## Ag2Fe3O2F7 (space group P4/mmm)
r2SCAN+U results
unit cell volume (14 atoms): 179.5 Å³

## trigonal YOF
rVV10 results
cell volume (hexagonal axes, Z = 6): 241.8 Å³

## Cd<sub>2</sub>SeTe (space group R3m)
r2SCAN results
unit cell volume (hexagonal axes): 384.0 Å³
number of formula units Z: 3

## FeVO<sub>4</sub>-I
r2SCAN+U results
volume of the conventional unit cell: 468.0 Å³
number of atoms in the cell: 36
volume per atom: 13.00 Å³

## Ti<sub>2</sub>ZrNbO<sub>8</sub> (space group C222)
PBE results
cell volume: 308.9 Å³
number of atoms in the cell: 24
volume per atom: 12.87 Å³

## low-temperature Ni<sub>3</sub>Sn<sub>2</sub>
MACE-MPA-0 (machine-learned potential) results
unit cell volume (20 atoms): 306.8 Å³

## Ba<sub>2</sub>Ni<sub>4</sub>Sn<sub>3</sub>Bi (space group P-4m2)
PET-OMat-S (machine-learned potential) results
cell volume V: 230.1 Å³
number of formula units Z: 1

## cubic BaTiO<sub>3</sub> (space group Pm-3m)
SevenNet-l3i5 (machine-learned potential) results
cell volume: 65.68 Å³
number of formula units Z: 1

## CaMg<sub>3</sub>Be<sub>4</sub>Si<sub>8</sub>P<sub>16</sub> (space group P1)
LAK results
cell volume V (32 atoms): 619.5 Å³

## Sc<sub>6</sub>Se<sub>3</sub>Te<sub>2</sub>O (space group C2/m)
HSE06 results
unit cell volume (Z = 2): 491.6 Å³
volume per atom: 20.48 Å³

## TaNbMo<sub>2</sub>Co<sub>10</sub>Al<sub>2</sub> (space group Imm2)
r2SCAN+rVV10 results
unit-cell volume: 379.0 Å³
number of formula units Z: 2

## VWC<sub>2</sub> (space group Imm2)
PET-OMat-S (machine-learned potential) results
cell volume (Z = 2): 79.11 Å³

## AuGaSe<sub>2</sub> (space group Pna2<sub>1</sub>)
SevenNet-0+D3(BJ) (machine-learned potential) results
cell volume V: 386.6 Å³
number of formula units Z: 4

## W<sub>2</sub>Si<sub>3</sub>As<sub>3</sub>S<sub>4</sub> (space group P-6)
r2SCAN+D4 results
unit cell volume: 512.6 Å³
number of atoms in the cell: 24

## IrRuNi<sub>2</sub>Si<sub>4</sub> (space group Pm)
PET-OMat-S (machine-learned potential) results
unit cell volume (8 atoms): 105.9 Å³

## Rb<sub>2</sub>LaPuO<sub>6</sub> (space group Fm-3m)
r2SCAN results
unit cell volume (40 atoms): 684.4 Å³

## PbTe<sub>2</sub> (space group I4/mcm)
r2SCAN+rVV10 results
volume of the unit cell: 396.4 Å³
number of formula units Z: 4

## pyrochlore KOs<sub>2</sub>O<sub>6</sub>
BEEF-vdW results
unit cell volume (72 atoms): 1066 Å³
volume per atom: 14.80 Å³

## Sr<sub>3</sub>AlSi<sub>3</sub> (space group C2/m)
r2SCAN results
volume of the unit cell (Z = 4): 734.2 Å³

## YTaO4 (space group P21)
PBEsol results
unit cell volume: 139.7 Å³
number of atoms in the cell: 12
volume per atom: 11.64 Å³

## Pd<sub>5</sub>AgSi (space group P4/mmm)
r2SCAN+SOC results
unit cell volume (7 atoms): 107.7 Å³

## GdRbO<sub>2</sub> (space group R-3m)
r2SCAN results
conventional cell volume (hexagonal axes, Z = 3): 244.4 Å³

## TbCrB<sub>4</sub> (space group Pbam)
PBE results
unit-cell volume (24 atoms): 235.9 Å³
volume per atom: 9.830 Å³

## Tl<sub>5</sub>Nb<sub>2</sub>S<sub>4</sub>Cl<sub>9</sub> (space group Immm)
r2SCAN+rVV10 results
cell volume V (Z = 2): 1024 Å³